r2SCAN+U predicts that BiCoTeO₆ (#163) (at 600 K) has a 50% thermal conductivity accumulation frequency of 72 cm-1 and a 90% thermal conductivity accumulation frequency of 316 cm-1. r2SCAN shifted to the HSE06 gap gives Na3B6O10Cl (P212121) a refractive index na at 589 nm of 1.53, a RI at 589 nm (along b) of 1.56 and an index of refraction for c-polarized light (589 nm) of 1.55. r2SCAN predicts that the (111) surface plane of HfZrO (#14) has an electron work function of 3.11 eV. r2SCAN+U gives K₂CdFeO₄ (#82) a net magnetic moment μ of 0.00 μB per atom.